First-principles data

Formula  Symmetry  Functional  Result
Sr6AlZr2Ge2TaO18  I4/m  DFT (r2SCAN)  unit cell volume 733.2 Å³; number of atoms in the cell 60; volume per atom 12.22 Å³
Sn2AgTe3  Immm  DFT (r2SCAN)  cell volume V (12 atoms) 350.3 Å³; volume per atom 29.19 Å³